[r²SCAN+U] SrMgMnP2O8 (P-1): mean atoms-in-molecules (AIM) basin volume for Sr = 17.2 Å3, mean atoms-in-molecules (AIM) basin volume for Mg = 5.1 Å3, mean atoms-in-molecules (AIM) basin volume for Mn = 9.9 Å3, mean atoms-in-molecules (AIM) basin volume for P = 2.8 Å3, mean atoms-in-molecules (AIM) basin volume for O = 14.9 Å3